Simulation summary

1. trigonal silver fulminate (AgNCO): r²SCAN+D3(BJ)-ATM unit-cell volume (hexagonal axes) 1166 Å³, number of formula units Z 18, volume per atom 16.19 Å³
2. BiSi2O4 (C2): r²SCAN+rVV10 unit-cell volume 2513 Å³, number of atoms in the cell 154, volume per atom 16.32 Å³
3. AlB2-type niobium diboride: SevenNet-l3i5 (machine-learned potential) unit-cell volume 28.15 Å³, number of atoms in the cell 3
4. PbSi7C2 (Cm): r2SCAN meta-GGA unit-cell volume 347.9 Å³, number of atoms in the cell 20, volume per atom 17.40 Å³
5. V2Os (P-3m1): HSE06 hybrid DFT unit-cell volume (Z = 2) 78.99 Å³
6. HPbOI (C2/m): r²SCAN+rVV10 unit-cell volume (16 atoms) 343.0 Å³
7. rhodium(III) sulfide (R-3c): r2SCAN meta-GGA unit-cell volume (hexagonal axes, 30 atoms) 489.9 Å³, volume per atom 16.33 Å³
8. Cu3VS2Te2 (Cmm2): PET-MAD-S 1.6 (machine-learned potential) unit-cell volume (16 atoms) 360.4 Å³
9. NaNiTiCl7 (C2/m): GGA-PBE unit-cell volume 1280 Å³, number of formula units Z 4
10. Ta2Nb3C5 (P-6m2): GGA-PBE unit-cell volume 116.6 Å³, number of atoms in the cell 10, volume per atom 11.66 Å³
11. Co2NiPt (Pmm2): r2SCAN meta-GGA unit-cell volume 48.20 Å³, number of formula units Z 1
12. FrPdH (Cmcm): GGA-PBEsol unit-cell volume 313.3 Å³, number of atoms in the cell 12
13. MgZnGe2O6 (R3): GGA-PBEsol unit-cell volume (hexagonal axes) 295.9 Å³, number of formula units Z 3
14. Cs3MoS3 (C2/m): r²SCAN+rVV10 unit-cell volume (28 atoms) 974.1 Å³
15. Sr2Cu2SnSe5 (C2/m): r2SCAN meta-GGA unit-cell volume (Z = 2) 477.0 Å³
16. Pb16HfTi15O48 (Fm-3m): r²SCANh unit-cell volume 3907 Å³, number of atoms in the cell 320
17. Sc4C2S (R-3m): r2SCAN meta-GGA unit-cell volume (hexagonal axes) 345.4 Å³, number of atoms in the cell 21
18. Mg12SeS22 (P-3): HSE06 hybrid DFT unit-cell volume 672.0 Å³, number of formula units Z 1
19. ThBeSi (P63/mmc): r2SCAN meta-GGA unit-cell volume 114.5 Å³, number of atoms in the cell 6, volume per atom 19.08 Å³
20. Zr5Sn4N3 (P-3m1): r2SCAN meta-GGA unit-cell volume (Z = 1) 211.4 Å³
21. BiSb3P4O4 (P1): r²SCAN+D3(BJ) unit-cell volume 246.1 Å³, number of atoms in the cell 12, volume per atom 20.51 Å³
22. B2 MgAg (Pm-3m): optB86b-vdW unit-cell volume 35.92 Å³, number of formula units Z 1, volume per atom 17.96 Å³
23. gamma-germanium nitride: DFT-LDA unit-cell volume 548.1 Å³, number of formula units Z 8
24. CsVF3 (P63/mmc): r²SCAN+U unit-cell volume 489.6 Å³, number of formula units Z 6
25. GeSeS3 (C2): r²SCAN+rVV10 unit-cell volume 533.8 Å³, number of formula units Z 4, volume per atom 26.69 Å³
26. LaAuSb2 (P4/nmm): PET-OMAD-S (machine-learned potential) unit-cell volume 202.1 Å³, number of atoms in the cell 8, volume per atom 25.27 Å³
27. antimony arsenide (Imm2): r²SCAN+D3(BJ) unit-cell volume 101.6 Å³, number of formula units Z 2, volume per atom 25.39 Å³
28. SnSi5GeC5 (Pm): r2SCAN meta-GGA unit-cell volume 152.3 Å³, number of atoms in the cell 12, volume per atom 12.69 Å³
29. SnPtSSe3 (Pm): rVV10 unit-cell volume 140.8 Å³, number of atoms in the cell 6
30. LaScAl2O6 (I-42m): r2SCAN meta-GGA unit-cell volume 203.6 Å³, number of atoms in the cell 20
31. Pb2Hg3SeTe4 (I4mm): MACE-MPA-0 (machine-learned potential) unit-cell volume (20 atoms) 638.1 Å³, volume per atom 31.91 Å³
32. CuGaOS (P21/c): r2SCAN meta-GGA unit-cell volume (Z = 4) 268.0 Å³, volume per atom 16.75 Å³